formula & symmetry & method & remark & formation energy [eV per atom] \\
\hline
In$_4$PtIrSc$_2$ & Amm2 & DFT-r2SCAN & - & -0.67 \\
Rb$_2$CuCr$_4$O$_{14}$·2H$_2$O & P-1 & DFT-r2SCAN & - & -1.63 \\
Cs$_3$In$_3$P$_4$O$_{16}$ & C2/c & DFT-r2SCAN & - & -2.35 \\
SnPSe & Immm & optPBE-vdW & - & -0.04 \\
Zn$_2$PtHf & Fm-3m & SOGGA & - & -0.49 \\
MoTl$_3$Cl$_7$ & Cm & r2SCAN+U+rVV10 & - & -1.11 \\
Cd3Be3Se4Te2 & P3m1 & DFT-r2SCAN & - & -0.60 \\
Pd$_8$Ta & I4/mmm & vdW-DF-C09 & - & -0.34 \\
Mn$_3$GeTe$_4$ & I-42m & DFT-PBEsol & not the ground state & 0.15 \\
Pa$_3$N$_4$Se & P4/mmm & DFT-r2SCAN & - & -2.02 \\
Mn$_5$LaSr$_4$O$_{13}$ & P2/m & r2SCAN+U & - & -2.68 \\
Cr$_{15}$Ca$_{16}$AsO$_{48}$ & P-1 & r2SCAN+U & - & -2.63 \\
Bi$_5$InEu$_2$ & I4/mmm & DFT-r2SCAN & not the ground state & -0.52 \\
Al$_4$RuCo$_2$ & R3m & DFT-PBEsol & - & -0.14 \\
MgMnPt2N & P4/mmm & MACE-MPA-0 (machine-learned potential) & not the ground state & -0.23 \\
CdMgGe$_2$P$_4$ & I-4 & optPBE-vdW & - & -0.24 \\